According to RPBE, a (001) slab of tetragonal Pd5SnSi (P4/mmm) has a non-dissociative H2S adsorption energy with the RPBE functional of -0.26 eV.